r²SCAN+rVV10 gives a hexagonal Nb$_{3}$Te$_{4}$(10-10)/face-centered cubic Th(100) junction a work of separation of 2.07 J m⁻², a minimum distance across the interface d$_{min}$ of 3.20 Å and a contact potential across the interface of 0.07 eV.
r²SCAN+rVV10 gives a B1 KF(100)/tetragonal K$_{2}$MgH$_{4}$(001) junction a work of separation of 0.193 J m⁻², a minimum distance across the interface d$_{min}$ of 2.76 Å and an interface dipole potential step ΔV of -0.488 eV.
r²SCAN+rVV10 predicts that Pnma Co2Si(100) on Ccce AuSn4(001) has a work of separation of 2.86 J m⁻², a minimum distance across the interface d$_{min}$ of 2.46 Å and a contact potential across the interface of -0.27 eV.
r²SCAN+rVV10 predicts that a cubic KBr(110)/hexagonal BaAgSb(10-12) junction, coincidence cell 2 has a work of separation of 0.625 J m⁻², a minimum distance across the interface d$_{min}$ of 3.22 Å and an interface dipole potential step ΔV of -0.807 eV.
r²SCAN+rVV10 predicts that a body-centered cubic Ta(100)/hexagonal Co(10-11) junction has a work of separation of 4.34 J m⁻², a minimum distance across the interface d$_{min}$ of 2.39 Å and a contact potential across the interface of -0.997 eV.
r²SCAN+rVV10 gives R-3m GeSb2Te4(0001) on I41/a BaWO4(101) a work of separation of 0.280 J m⁻², a minimum distance across the interface d$_{min}$ of 3.27 Å and an interface dipole potential step ΔV of 0.413 eV.
r²SCAN+rVV10 gives Fd-3m TiW(100) [bcc (100)] on Pnma TiSi(210) a work of separation of 3.42 J m⁻², a minimum distance across the interface d$_{min}$ of 2.39 Å and a contact potential across the interface of -0.519 eV.
r²SCAN+rVV10 predicts that a hexagonal Ti$_{2}$AlC(0001)/Cu3Au-type HfIr$_{3}$(110) junction has a work of separation of 5.77 J m⁻², a minimum distance across the interface d$_{min}$ of 2.37 Å and a contact potential across the interface of 0.08 eV.
r²SCAN+rVV10 predicts that P213 FeSi(110) on F-43m HfPdSn(110) has a work of separation of 4.19 J m⁻², a minimum distance across the interface d$_{min}$ of 2.47 Å and an interface dipole potential step ΔV of 1.09 eV.
r²SCAN+rVV10 predicts that a tetragonal AlInAs$_{2}$(001) [zincblende (100)]/monoclinic Ga$_{2}$O$_{3}$(100) junction has a work of separation of 0.617 J m⁻², a minimum distance across the interface d$_{min}$ of 2.26 Å and an interface dipole potential step ΔV of 0.137 eV.
r²SCAN+rVV10 predicts that Ga(010)/LaPO$_{4}$(001) (remark: this method failed a lab check: a work of adhesion's change between two substrates) has a work of separation of 0.63 J m⁻², an adhesion energy W$_{ad}$ (capped at twice the metal's surface energy) of 0.63 J m⁻² and an angle of contact of 122 degrees.
r²SCAN+rVV10 gives an orthorhombic Ru$_{5}$Si$_{3}$(110)/cubic TlBr(110) junction (remark: this method failed a lab check: work of separation) a work of separation of 1.32 J m⁻².
r²SCAN+rVV10 predicts that a cubic CaSe(100)/orthorhombic Zn$_{2}$SnO$_{4}$(010) [spinel (110)] junction has a work of separation of 1.11 J m⁻², a minimum distance across the interface d$_{min}$ of 2.24 Å and an interface dipole potential step ΔV of -0.46 eV.
r²SCAN+rVV10 predicts that P63/mmc Sr(0001) on P21/c Ba2TiO4(001) (remark: this method failed a lab check: work of separation) has a work of separation of 0.706 J m⁻².
r²SCAN+rVV10 gives F-43m InAs(100) on I-43m Ca4Al6O13(100) a work of separation of 0.83 J m⁻², a minimum distance across the interface d$_{min}$ of 2.16 Å and an interface dipole potential step ΔV of 1.52 eV.
r²SCAN+rVV10 predicts that an orthorhombic KAuO$_{2}$(010)/cubic CdS(100) junction has a work of separation of 0.65 J m⁻², a minimum distance across the interface d$_{min}$ of 2.36 Å and an interface dipole potential step ΔV of -2.88 eV.
r²SCAN+rVV10 gives P42/mnm MgF2(100) on P4/nmm LaOF(001) a work of separation of 1.34 J m⁻², a minimum distance across the interface d$_{min}$ of 1.91 Å and an interface dipole potential step ΔV of 0.951 eV.
r²SCAN+rVV10 gives Pnma NdScO3(100) on Amm2 BaTiO3(010), fit 2 a work of separation of 2.75 J m⁻², a minimum distance across the interface d$_{min}$ of 2.03 Å and an interface dipole potential step ΔV of 0.0911 eV.
r²SCAN+rVV10 gives a face-centered cubic Th(100)/cubic YSe(100) junction a work of separation of 1.33 J m⁻², a minimum distance across the interface d$_{min}$ of 2.99 Å and a contact potential across the interface of 0.70 eV.
r²SCAN+rVV10 predicts that a monoclinic Nb$_{2}$O$_{5}$(111)/monoclinic ScNbO$_{4}$(010) junction has a work of separation of 1.00 J m⁻², a minimum distance across the interface d$_{min}$ of 2.09 Å and an interface dipole potential step ΔV of 0.42 eV.
r²SCAN+rVV10 gives a cubic YPt$_{3}$(111)/tetragonal Ta$_{2}$Si(112) junction a work of separation of 4.13 J m⁻², a minimum distance across the interface d$_{min}$ of 2.48 Å and a contact potential across the interface of 0.28 eV.
r²SCAN+rVV10 predicts that an orthorhombic TiGe$_{2}$(010)/hexagonal MoP(0001) junction has a work of separation of 3.95 J m⁻², a minimum distance across the interface d$_{min}$ of 2.46 Å and a contact potential across the interface of 0.41 eV.
r²SCAN+rVV10 predicts that a cubic YPt$_{3}$(110)/cubic Fe(110) junction has a work of separation of 5.08 J m⁻², a minimum distance across the interface d$_{min}$ of 2.50 Å and a contact potential across the interface of -0.04 eV.
r²SCAN+rVV10 predicts that a TaN(10-11) (P-62m)/t-ZrO$_{2}$(100) junction (remark: this method failed a lab check: work of separation) has a work of separation of 1.89 J m⁻².